Calculated properties

Compound	Space group	Functional	Frequency of the strongest IR mode [cm⁻¹]	Integrated IR intensity (strongest peak) [km/mol]	Total IR intensity [km/mol]	Highest infrared-active longitudinal optical mode frequency [cm⁻¹]
Ca4OCl6	P63mc, hexagonal	r2SCAN meta-GGA	412	916	3543	476
Sr2YRuO6	P21/c	r2SCAN and HSE06	522	2119	12571	733